DFT results

With r²SCAN+rVV10, we obtain for K₃InCl₄ (No. 65) an electron m* (∥ c) of 0.51 mₑ, an electron effective mass along the a axis of 0.77 mₑ and an electron mass parallel to the b-axis of 1.3 mₑ. Calculations on Ca(O₂)Cl₂ (No. 12) with r²SCAN+rVV10 yield an electron mass parallel to the b-axis of 15 mₑ and an electron effective mass at 7° from the a axis of 49 mₑ. Calculations on TlSr₂AcS₄ (No. 10) with r²SCAN+rVV10 yield an effective electron mass m*e (∥ [101]) of 0.37 mₑ, an electron mass parallel to the b-axis of 0.37 mₑ and an effective electron mass m*e (∥ [101̄]) of 4.5 mₑ. Calculations on PtS2Cl8 (P21/c) with r²SCAN+rVV10 yield a conduction-band effective mass at 5° from [101] of 1.6 mₑ, an electron mass parallel to the b-axis of 2.7 mₑ and an electron effective mass at 24° from the a axis of 8.0 mₑ. With r²SCAN+rVV10, we obtain for C4H8Br2N4 (P21/c) an electron mass parallel to the b-axis of 1.8 mₑ, an electron effective mass at 20° from c* of 19 mₑ and an electron effective mass at 20° from the a axis of 35 mₑ. With r²SCAN+rVV10, we obtain for LaSb₃Te₆ (No. 11) an electron effective mass at 3° from the a axis of 0.25 mₑ, an electron mass parallel to the b-axis of 0.45 mₑ and an electron effective mass at 3° from c* of 1.8 mₑ. Calculations on YBiO4 (I41/a) with r2SCAN yield an ab-plane effective electron mass of 0.39 mₑ and an electron m* (∥ c) of 0.45 mₑ. With r2SCAN, we obtain for Ac₂ZnTiO₆ (No. 99) an ab-plane effective electron mass of 15 mₑ and an electron m* (∥ c) of 1.3 mₑ. With r2SCAN, we obtain for Ba3HfTa4O15 (Pc) an electron effective mass along the a axis of 0.44 mₑ, an electron mass parallel to the b-axis of 5.4 mₑ and an electron m* (∥ c) of 6.6 mₑ. Calculations on KH₂PO₄ (No. 13) with r2SCAN yield an electron effective mass at 3° from c* of 0.52 mₑ and an electron mass transverse to that direction of 0.54 mₑ. With r²SCAN+U, we obtain for Ba₂Mn₂F₁₁ (No. 145) an electron m* (∥ c) of 2.5 mₑ. Calculations on KV(SO4)2 (C2/m) with r²SCAN+U yield an electron mass parallel to the b-axis of 5.4 mₑ and an electron effective mass along the a axis of 24 mₑ. With r2SCAN, we obtain for CuMgF₆ (No. 148) an electron m* (∥ c) of 21 mₑ. Calculations on Tl2CdF4 (I4/mmm) with r2SCAN yield an ab-plane effective electron mass of 0.52 mₑ and an electron m* (∥ c) of 0.71 mₑ. With r²SCAN+U, we obtain for Bi₂NiGeO₆ (No. 146) an ab-plane effective electron mass of 0.93 mₑ and an electron m* (∥ c) of 0.86 mₑ. Calculations on RbAu(SeO₄)₂ (No. 2) with r2SCAN yield a conduction-band effective mass at 28° from [111̄] of 6.7 mₑ, a conduction-band effective mass at 13° from [011] of 12 mₑ and a conduction-band effective mass at 32° from [11̄1] of 37 mₑ.